{"formula": "TaNb", "sg": "Fd-3m", "xc": "DFT (r2SCAN)", "atomic volume [A^3/atom]": 18.1}
{"formula": "GdInSe2", "sg": "R-3m", "xc": "r²SCAN+rVV10", "effective mass of holes in the a–b plane [m_e]": 0.45, "c-axis hole effective mass [m_e]": 0.16}
{"formula": "B-Ta2O5", "sg": "C2/c", "case": "C on O's site, site 8f at 0.11 0.45 0.97", "xc": "r²SCAN with HSE06 band edges", "zero-phonon transition energy for hole capture by the q = +2 defect [eV]": 2.68, "E_rel (h⁺ capture at q = +2) [eV]": 0.99, "mean phonon energy Eph for capture of a hole by the +2 charge state [meV]": 101, "classical hole capture barrier (q = +2) [eV]": 0.72, "luminescence band maximum for radiative capture of a hole by the defect with charge +2 [eV]": 1.69, "luminescence band width at 300 K for capture of a hole by the defect with charge +2 [eV]": 0.76}
{"formula": "Mg2IrAu", "sg": "P4/mmm", "xc": "DFT (r2SCAN)", "shear modulus of elasticity [GPa]": 61.8, "Young's modulus E [GPa]": 159, "Poisson ratio": 0.29, "crystal density [g/cm^3]": 11.5, "bulk modulus [GPa]": 124, "Ranganathan–Ostoja-Starzewski anisotropy index": 0.85}
{"formula": "Co2PdAl3", "sg": "P4/mmm", "xc": "DFT (r2SCAN)", "shear modulus of elasticity [GPa]": 98.3, "Young's modulus E [GPa]": 248, "Poisson ratio": 0.26, "crystal density [g/cm^3]": 6.81, "bulk modulus [GPa]": 174, "Ranganathan–Ostoja-Starzewski anisotropy index": 0.50}
{"formula": "C2H6ClN5", "sg": "P2_12_12_1", "xc": "r²SCAN+rVV10", "calculated bandgap [eV]": 4.64}
{"formula": "La6Ir3In", "sg": "P2_1/m", "xc": "DFT (r2SCAN)", "calculated band gap with SOC [eV]": 0.00}
{"formula": "Al4BNAs4", "sg": "R3m", "xc": "B3PW91", "calculated minimum direct band gap [eV]": 0.866}
{"formula": "Rb4Ge(P2S6)2", "sg": "C2/c", "measured": "Rb4Ge(P2S6)2 (monoclinic): density = 2.669 g/cm³ (calculated from X-ray cell)", "xc": "r²SCAN+rVV10", "shear modulus of elasticity [GPa]": 7.3, "Young's modulus E [GPa]": 18.8, "Poisson ratio": 0.29, "crystal density [g/cm^3]": 2.72, "bulk modulus [GPa]": 14.2, "Ranganathan–Ostoja-Starzewski anisotropy index": 0.92}
{"formula": "half-Heusler TiRhSb", "xc": "vdW-DF", "me* [m_e]": 0.68}
{"formula": "BaNaSeF", "sg": "P4/nmm", "xc": "SevenNet-0 (machine-learned potential)", "stiffness matrix element C44 [GPa]": 15.56, "polycrystalline Poisson's ratio ν (Hill average)": 0.302, "polycrystalline longitudinal sound velocity [km s⁻¹]": 3.700, "polycrystalline shear wave velocity [km s⁻¹]": 1.971, "θD from elastic constants [K]": 223.7}
{"formula": "Sc4CoIr2", "sg": "R-3m", "xc": "DFT (r2SCAN)", "PDOS(EF) of scandium 3d orbitals per eV per atom of Sc": 0.52, "PDOS(EF) of cobalt 3d orbitals per eV per atom of Co": 0.44, "PDOS(EF) of iridium 5d orbitals per eV per atom of Ir": 0.13}